DFT results

Ni2TiAl (space group Fm-3m) by r²SCAN → unit-cell volume (Z = 4) 199.5 Å³
ordered ZrSe0.5Te1.5 (space group Pm, No. 6) by r2SCAN+D3(BJ) → unit-cell volume (6 atoms) 178.3 Å³
Ti13Co8Al9 (space group R3m, No. 160) by r²SCAN → unit-cell volume (hexagonal axes, 90 atoms) 1267 Å³
CsSrTeF (space group P4/nmm) by SCAN0 → unit-cell volume (Z = 2) 251.3 Å³
Cd2Ta2O7 (space group C2/m, No. 12) by PBEsol → unit-cell volume (22 atoms) 340.7 Å³
D022 NbPd3 (space group I4/mmm, No. 139) by PET-MAD-S 1.6 (machine-learned potential) → unit-cell volume (Z = 2) 122.4 Å³
YMoN3 (space group Ama2, No. 40) by PET-MAD-S 1.6 (machine-learned potential) → unit-cell volume 294.4 Å³, number of formula units Z 4
Nb3C3Sb (space group R3m, No. 160) by r²SCAN → unit-cell volume (hexagonal axes, Z = 3) 270.7 Å³
SrTc2P2 (space group I4/mmm, No. 139) by PBE → unit-cell volume 187.4 Å³, number of formula units Z 2, volume per atom 18.74 Å³
PbCl6F2 (space group P-1, No. 2) by r2SCAN+rVV10 → unit-cell volume 216.8 Å³, number of formula units Z 1
PtPd (space group I41/amd, No. 141) by PET-OMAD-S (machine-learned potential) → unit-cell volume (Z = 4) 117.7 Å³, volume per atom 14.71 Å³
Sc2InN3 (space group C2/m, No. 12) by LDA → unit-cell volume (Z = 4) 273.3 Å³